First-principles data

[r2SCAN] half-Heusler ScNiSb in F-43m, (110) slab, terminated by ScNiSb over ScNiSb: surface energy γ = 1.5 J/m^2